Simulation summary

Crystal	Space group	Case	Method	Remark	Result
NaPtIr<sub>2</sub>Te<sub>6</sub>	P-31m	-	r2SCAN+rVV10	-	magnetization M 0.00 μB per atom
ordered In<sub>0.6</sub>Al<sub>0.4</sub>P<sub>0.6</sub>As<sub>0.4</sub>	Imm2	+2% biaxial strain in the (001) plane, other dimensions held	GFN1-xTB (tight binding)	without LO-TO splitting	highest Γ-point phonon frequency 357 1/cm
RbPdIO<sub>6</sub>	P312	-	DFT (r2SCAN)	-	calculated lowest direct bandgap including spin-orbit interaction 2.00 eV
Zr<sub>4</sub>CoBi	P2<sub>1</sub>/m	-	DFT (r2SCAN)	-	Bi quadrupolar coupling constant C<sub>Q</sub> (absolute value) 270 MHz; highest pure quadrupole resonance frequency of bismuth 41.8 MHz
TiMoN	I41md	-	DFT (r2SCAN)	-	formation energy from the elements -0.93 eV per atom
MgV4Ru5	P4/mmm	-	DFT (r2SCAN)	-	CIELAB lightness L* 84; a* (CIELAB colour) -1; b* coordinate in CIELAB colour space -1; chroma C* 1
Ba<sub>9</sub>Ge<sub>4</sub>O	I4/m	-	hybrid DFT (HSE06)	-	calculated E<sub>g</sub> 0.39 eV
cubic perovskite NaTaO<sub>3</sub>	-	-	DFT (r2SCAN)	-	B/G 1.75; speed of sound (longitudinal) 7.42 km s⁻¹; v<sub>t</sub> 4.23 km s⁻¹; mean sound speed 4.70 km s⁻¹; Debye temp. 606 K; minimum lattice contribution to the thermal conductivity 1.7 W/(m K)
AgIn<sub>0.125</sub>Ga<sub>0.875</sub>Se<sub>2</sub>	I-42d	random solid solution	hybrid DFT (HSE06)	-	calculated E<sub>gap</sub> with SO coupling 1.33 eV; calculated band-gap bowing 0.13 eV
Sc<sub>4</sub>Cu<sub>3</sub>Ga<sub>16</sub>	P4/mmm	-	DFT (r2SCAN)	-	formation energy from the elements -0.35 eV per atom
IrAsS4	C2/m	-	r2SCAN with spin–orbit coupling	The undoped crystal's own electrons and holes change the coefficient by 10 μV/K or more up to 10¹⁹ per cm³ at 600 K and up to 10²⁰ at 900 K, and the second set's often at heavier doping and lower temperature too. Those values, of which some even have their sign reversed, hang on the gap, and on giving electrons and holes the same relaxation time. r2SCAN usually makes a gap too narrow. HSE06 gives these bands a gap of 0.91 eV	Seebeck coefficient S (undoped, DOS scattering, 300 K) -611 μV/K; Seebeck coefficient S (undoped, DOS scattering, 600 K) -304 μV/K; Seebeck coefficient S (undoped, DOS scattering, 900 K) -201 μV/K
ordered AgInTe<sub>0.5</sub>Se<sub>1.5</sub>	C2	-	HSE06 with spin–orbit coupling	-	Seebeck coefficient S (undoped, DOS scattering, 600 K) -715 μV/K; Seebeck coefficient S (undoped, DOS scattering, 900 K) -471 μV/K